HfO2 in Pbcn was studied in PBE, where its unit cell volume equals 146.8 Å³ and its number of formula units Z equals 4.

Within r2SCAN+U, ZnFeSnO4 in P4122 is found to have a volume of the conventional unit cell of 332.6 Å³ and a number of atoms in the cell of 28.

NaLi3Te2 in Pn-3m was studied in PET-OMAD-S (machine-learned potential), where its cell volume V equals 302.5 Å³ and its number of formula units Z equals 2.

CSi3 in R3m was studied in LDA, where its cell volume V (hexagonal axes, Z = 3) equals 169.3 Å³ and its volume per atom equals 14.11 Å³.

Ba3Au2Zn in P4/mmm was studied in r²SCAN, where its conventional cell volume equals 194.9 Å³, its number of atoms in the cell equals 6 and its volume per atom equals 32.48 Å³.

Within HSE06+D3, C18H22N2O4 in P-1 is found to have a conventional cell volume (Z = 1) of 400.6 Å³.

Within PBE, SmPd5Al in P4/mmm is found to have a volume of the unit cell of 122.6 Å³ and a number of atoms in the cell of 7.

ZrC in P63mc was studied in AM05, where its cell volume V equals 192.0 Å³ and its number of formula units Z equals 6.

Within PBE+D3(BJ), rock-salt RbI in Fm-3m is found to have a unit cell volume (Z = 4) of 398.5 Å³ and a volume per atom of 49.81 Å³.

Within PBEsol, Y3Au4As4 in Immm is found to have a unit cell volume (22 atoms) of 454.6 Å³ and a volume per atom of 20.66 Å³.

V2CoOs in P4/mmm was studied in LDA, where its conventional cell volume equals 49.13 Å³ and its number of formula units Z equals 1.

MoB4 in R-3m was studied in r2SCAN+rVV10, where its unit cell volume (hexagonal axes) equals 123.5 Å³ and its number of atoms in the cell equals 15.